formula & symmetry & case & functional & remark & result \\
\hline
HoOF & R-3m & - & HSE06 hybrid DFT & 4f levels left out & calculated band gap E$_g$ 6.79 eV \\
Pb2 Pd3 S2 & C2/c & - & r2SCAN meta-GGA & - & formation energy per atom -0.49 eV/atom \\
TlGaPAs & R3m & - & GGA-PBEsol & - & formation energy per atom -0.05 eV/atom \\
MoSTe & P-3m1 & sheet, 4 layers & PBE+D3(BJ) & - & cleaving energy 0.53 J/m2 \\